CdWF<sub>6</sub> (R-3) by DFT-PBEsol -> volume of the conventional unit cell (hexagonal axes, Z = 3) 547.0 Å³
FeNiB2 (Pmc21) by DFT-r2SCAN -> volume of the conventional unit cell 63.84 Å³, number of formula units Z 2
In<sub>2</sub>Ga<sub>3</sub>Al<sub>2</sub>As<sub>7</sub> (R3m) by PET-MAD-S 1.6 (machine-learned potential) -> volume of the conventional unit cell (hexagonal axes, Z = 3) 1026 Å³, volume per atom 24.42 Å³
SnSi<sub>2</sub> (I4/mmm) by PET-OMAD-S (machine-learned potential) -> volume of the conventional unit cell 112.8 Å³, number of formula units Z 2, volume per atom 18.80 Å³
Ti<sub>3</sub>Co<sub>4</sub> (I4/mmm) by DFT-r2SCAN -> volume of the conventional unit cell 185.1 Å³, number of formula units Z 2
V<sub>2</sub>RhPt (Cmmm) by DFT-r2SCAN -> volume of the conventional unit cell (Z = 2) 109.9 Å³
Sm<sub>11</sub>Ni<sub>4</sub>In<sub>9</sub> (Cmmm) by r²SCAN+rVV10 -> volume of the conventional unit cell (Z = 2) 1169 Å³
Rb<sub>3</sub>Cr<sub>3</sub>SeS<sub>5</sub> (Cm) by MACE-MPA-0 (machine-learned potential) -> volume of the conventional unit cell (Z = 2) 540.1 Å³
La<sub>2</sub>MgCu<sub>2</sub> (P4/mbm) by DFT-r2SCAN -> volume of the conventional unit cell 246.8 Å³, number of formula units Z 2, volume per atom 24.68 Å³
ordered Ge<sub>0.25</sub>Si<sub>0.75</sub> (P2/m) by DFT-PBEsol -> volume of the conventional unit cell (8 atoms) 165.9 Å³
ScCrSi (Amm2) by DFT-PBE -> volume of the conventional unit cell 294.1 Å³, number of formula units Z 6
Y<sub>3</sub>Pd<sub>5</sub> (P-62m) by r²SCAN+rVV10 -> volume of the conventional unit cell 159.0 Å³, number of atoms in the cell 8, volume per atom 19.88 Å³
Li<sub>6</sub>NSb (P-6m2) by PET-OMat-S (machine-learned potential) -> volume of the conventional unit cell (Z = 1) 117.0 Å³
half-Heusler ScNiBi by DFT-r2SCAN -> volume of the conventional unit cell 239.5 Å³, number of atoms in the cell 12
VS<sub>2</sub> (R3m) by r²SCAN+D3(BJ) -> volume of the conventional unit cell (hexagonal axes) 156.3 Å³, number of formula units Z 3
Ca<sub>3</sub>PCl<sub>3</sub> (Pm-3m) by DFT-PBEsol -> volume of the conventional unit cell 178.1 Å³, number of formula units Z 1
YAlO3 (R-3c) by DFT-PBEsol -> volume of the conventional unit cell (hexagonal axes) 301.4 Å³, number of atoms in the cell 30
Mn6Zn2CN (P4/mmm) by DFT-r2SCAN -> volume of the conventional unit cell (Z = 1) 125.3 Å³, volume per atom 12.53 Å³
Cd3Hg2Zn3S8 (P3m1) by r²SCAN+SOC -> volume of the conventional unit cell (16 atoms) 371.2 Å³, volume per atom 23.20 Å³
BaMg3Ge2 (C2/m) by DFT-r2SCAN -> volume of the conventional unit cell 596.4 Å³, number of formula units Z 4
LaMgZn (P-6m2) by DFT-r2SCAN -> volume of the conventional unit cell 75.75 Å³, number of atoms in the cell 3, volume per atom 25.25 Å³
MgZnGe<sub>2</sub>O<sub>6</sub> (R3) by rigid-ion Morse (force field) -> volume of the conventional unit cell (hexagonal axes, 30 atoms) 294.8 Å³
TiAu<sub>3</sub> (I4/mmm) by DFT-HSE06 -> volume of the conventional unit cell (Z = 2) 135.2 Å³
Cu<sub>3</sub>VS<sub>2</sub>Te<sub>2</sub> (Cmm2) by PET-OMAD-S (machine-learned potential) -> volume of the conventional unit cell (Z = 2) 345.7 Å³